Computed values

Li5Ca9(BO3)7F2 in P1, No. 1 was studied in DFT (r2SCAN), where its total spin moment equals 0.00 μB per formula unit. ZnGa2SiS6 in Fdd2 was studied in r2SCAN+rVV10, where its total spin moment equals 0.00 μB per formula unit. CeIr2Al in R-3m, No. 166 was studied in DFT (r2SCAN) (remark: the magnetic order is undecided), where its total spin moment equals 0.53 μB per formula unit. Within DFT (r2SCAN), LiMg2AgC6 in P1, No. 1 is found to have a total spin moment of 0.00 μB per formula unit. SiTeSe in C2/m, No. 12 was studied in r2SCAN+rVV10, where its total spin moment equals 0.00 μB per formula unit. Within DFT (r2SCAN), Ba2VO4 in I4/mmm, No. 139 (remark: other calculations of this phase find no net moment) is found to have a total spin moment of 1.00 μB per formula unit. Within r2SCAN+U+rVV10, CsMgFe2I8 in P1 is found to have a total spin moment of 0.00 μB per formula unit. Within DFT (r2SCAN), ZnO is found to have a total spin moment of 0.00 μB per formula unit.